{"formula": "Cu₂BeSiSe₄", "sg": "Pc", "xc": "r²SCAN", "ρ [g/cc]": 5.06, "ΔE vs. competing phases [meV atom⁻¹]": 8, "E_coh [eV/atom]": 3.80}
{"formula": "Na5LiS6", "sg": "Amm2", "case": "-0.75% biaxial strain in the (001) plane", "xc": "r²SCAN", "hole conductivity effective mass (directional harmonic mean) [m₀]": 0.948, "strain energy [meV atom⁻¹]": 0.485, "average in-plane normal stress (+ tensile, − compressive) [GPa]": -0.483}